Computed values

Formula, Space group, Functional, Electrons outside the atoms per formula unit
Y5Pd2In, I4/mcm, r2SCAN meta-GGA, 0.10
monoclinic Sc8Ag2Sn, C2/m, r2SCAN meta-GGA, 0.30
hexagonal Y5Pt3, P63/mcm, r2SCAN meta-GGA, 0.25
orthorhombic Ba4AsS2, Cmcm, r2SCAN+rVV10, 0.16
orthorhombic Mg5Au, Cmmm, r2SCAN meta-GGA, 0.30
cubic La4PtIn, F-43m, r2SCAN meta-GGA, 0.04
cubic La3Ni6Ga2, Im-3m, r2SCAN meta-GGA, 0.06
hexagonal Sc3Ti, P63/mmc, r2SCAN meta-GGA, 0.05
orthorhombic Hf4GeC2, Cmcm, r2SCAN meta-GGA, 0.04
Ba6S5, C2/m, r2SCAN+rVV10, 0.42
tetragonal SrLa2Si2, P4/mbm, r2SCAN meta-GGA, 0.24
monoclinic La8As4Se3, C2/m, r2SCAN+rVV10, 0.19
hexagonal Y6PdTe2, P-62m, r2SCAN+rVV10, 0.11
tetragonal CaMg8Zn4, I4/mmm, r2SCAN meta-GGA, 0.60
cubic La12MgFe6, Im-3, r2SCAN meta-GGA, 0.41